{"formula": "copper indium oxide", "sg": "P6₃/mmc, no. 194", "xc": "revPBE", "cell volume V [Å³]": 118.0, "number of formula units Z": 2}